Computed values

* β-BiFeO₃ (Pnma): r²SCAN+rVV10 volume of the conventional unit cell 236.8 Å³, number of atoms in the cell 20
* ZrAu₄Zn₃ (P4/mmm): DFT-PBEsol volume of the conventional unit cell (Z = 1) 131.7 Å³
* BaSrZnAs2 (Cmc21): DFT-HSE06 volume of the conventional unit cell 579.8 Å³, number of atoms in the cell 20
* Ba₂BiTaO₆ (Pmm2): rev-vdW-DF2 volume of the conventional unit cell 176.6 Å³, number of formula units Z 1